Calculated properties

Pd$_{4}$Si (space group Fdd2, no. 43) by r2SCAN (remark: metallic, and in good metals electrons carry most of the heat) → bulk over shear modulus 6.74, longitudinal sound speed 4.37 km/s, transverse sound speed 1.54 km/s, mean sound speed 1.75 km/s, Debye temperature 210 K, minimum lattice thermal conductivity 0.67 W/(m K)
Cmc21 Sr2Nb2O7(010) on Fm-3m K2PdCl6(110) by r2SCAN+rVV10 → work of separation 0.22 J/m², shortest distance across 2.77 Å, interface dipole 0.61 eV
rock-salt CaSe, positive charge carriers (holes) by HSE06+SOC → highest power factor over relaxation time (300 K) 5.7 ×10¹⁰ W/(m K² s), highest power factor over relaxation time (600 K) 15 ×10¹⁰ W/(m K² s), highest power factor over relaxation time (900 K) 28 ×10¹⁰ W/(m K² s)
B1 BaO, CB electrons by r2SCAN+SOC → highest power factor over relaxation time (300 K) 11 ×10¹⁰ W/(m K² s), highest power factor over relaxation time (600 K) 30 ×10¹⁰ W/(m K² s), highest power factor over relaxation time (900 K) 55 ×10¹⁰ W/(m K² s)
Zn$_{2}$CdAl$_{2}$ (space group I4/mmm, no. 139) by r2SCAN+SOC → density of states within about 0.2 eV of the Fermi level 0.338 states/eV per atom
Cd$_{2}$SiGeN$_{4}$ (space group I-4, no. 82), periodic 1/1 multilayer by PBEsol → hole mass (harmonic mean over directions) 1.054 m_e
Ba$_{2}$PdInO$_{6}$ (space group Fm-3m, no. 225) by r2SCAN (remark: metallic, and in good metals electrons carry most of the heat) → bulk over shear modulus 1.87, longitudinal sound speed 5.92 km/s, transverse sound speed 3.31 km/s, mean sound speed 3.68 km/s, Debye temperature 456 K, minimum lattice thermal conductivity 1.2 W/(m K)
NbPt6Sn (space group P4/mmm), neutral Pt-on-Sn antisite, 32-atom cell, from the pure elements by PET-OMAD-S (machine-learned potential) → defect formation energy 0.74 eV